r2SCAN gives Ti12ZnAl3 (space group P4/mmm) a states at the Fermi level per eV per atom of its element (Ti 3d) of 1.04, a states at the Fermi level per eV per atom of its element (Zn 3d) of 0.014 and a states at the Fermi level per eV per atom of its element (Al 3p) of 0.15.
r2SCAN predicts that CaCu4Sb2 (space group R-3m) has a states at the Fermi level per eV per atom of its element (Ca 3d) of 0.37, a states at the Fermi level per eV per atom of its element (Cu 3d) of 0.074, a states at the Fermi level per eV per atom of its element (Sb 5s) of 0.012 and a states at the Fermi level per eV per atom of its element (Sb 5p) of 0.30.
r2SCAN+U gives Mn₆SbO₁₂ (space group R3̄) a states at the Fermi level per eV per atom of its element (Mn 3d) of 0.23, a states at the Fermi level per eV per atom of its element (Sb 5s) of 0.002, a states at the Fermi level per eV per atom of its element (Sb 5p) of 0.013 and a states at the Fermi level per eV per atom of its element (O 2p) of 0.19.
r2SCAN gives ZrMo₅ (space group C2/m) a states at the Fermi level per eV per atom of its element (Zr 4d) of 0.34 and a states at the Fermi level per eV per atom of its element (Mo 4d) of 0.42.
r2SCAN predicts that NbCrP (space group Pnma) has a states at the Fermi level per eV per atom of its element (Nb 4d) of 0.40, a states at the Fermi level per eV per atom of its element (Cr 3d) of 0.57 and a states at the Fermi level per eV per atom of its element (P 3p) of 0.044.
r2SCAN predicts that CaAuAs (space group P63/mmc) has a states at the Fermi level per eV per atom of its element (Ca 3d) of 0.013, a states at the Fermi level per eV per atom of its element (Au 5d) of 0.012, a states at the Fermi level per eV per atom of its element (As 4s) of 0.007 and a states at the Fermi level per eV per atom of its element (As 4p) of 0.036.
r2SCAN predicts that ordered Ba₀.₇₅Ca₀.₂₅Zn (space group P4/mmm) has a states at the Fermi level per eV per atom of its element (Ba 5d) of 0.97, a states at the Fermi level per eV per atom of its element (Ca 3d) of 0.72 and a states at the Fermi level per eV per atom of its element (Zn 3d) of 0.006.
r2SCAN predicts that Ni₃Ir (space group I4/mmm) has a states at the Fermi level per eV per atom of its element (Ni 3d) of 1.10 and a states at the Fermi level per eV per atom of its element (Ir 5d) of 0.86.